## SbAl4BAs6 [P3m1]
r²SCAN+D3(BJ) results
DOS within ~0.4 eV of E_F: 0.315 states/eV per atom

## Sr3InO [Pm-3m], neutral Sr vacancy (V_Sr), 40-atom simulation cell
r²SCAN+D4 results
DOS within ~0.4 eV of E_F: 0.671 states/eV per atom

## La8SnSb3Te4 [R-3m], neutral La vacancy (next to 3 Sb and 3 Te), 32-atom cell
HSE06 results
DOS within ~0.4 eV of E_F: 0.236 states/eV per atom

## TiReSe2Te2 [C2/m]
LDA results
DOS within ~0.4 eV of E_F: 0.456 states/eV per atom